Simulation summary

1. C6HI2N3O6 (space group C2, monoclinic): HSE06+D3 (remark: doubtful) hole eff. mass (directional harmonic avg.) 4.803 mₑ
2. LaIrIn5 (space group P4/mmm, tetragonal): r2SCAN meta-GGA shear modulus 42.9 GPa, Young's modulus E 109 GPa, negative ratio of transverse to axial strain 0.27, volumetric mass density 8.87 g/cc, bulk modulus 77.3 GPa, universal elastic anisotropy index 0.06